Computed values

r2SCAN predicts that Zr<sub>3</sub>GeN<sub>2</sub> in #194 has a ρ<sub>ph</sub>(300 K) along the best-conducting direction (r2SCAN, SOC-corrected where applicable) of 36.25 μΩ-cm.